CoRuAl6 intermetallic (R3m, #160)
functional: SevenNet-0 (machine-learned potential)
elastic constant C44: 22.35 GPa
Poisson's ratio (Hill average): 0.361
longitudinal speed of sound in a polycrystal: 5.197 km/s
transverse speed of sound in a polycrystal: 2.421 km/s
elastic Debye temperature: 328.5 K

PdPoI2 (P21/m)
functional: r²SCAN+rVV10
mean Bader charge (Pd): -0.12 e
mean Bader charge (Po): 0.66 e
mean Bader charge (I): -0.27 e